formula	symmetry	functional	result
6H-ZnSe	P6_3mc	r2SCAN	electron Fröhlich coupling constant 0.378; polaron binding energy for electrons 12 meV; electron-polaron mass m_pol 0.14 m₀; valence-band Fröhlich constant 0.867; polaron binding energy Ep (holes) 27 meV; polaron mass for holes 0.99 m₀
cubic CsSrF3	Pm-3m	r2SCAN	electron Fröhlich coupling constant 6.86; effective LO phonon energy ħω_LO 26 meV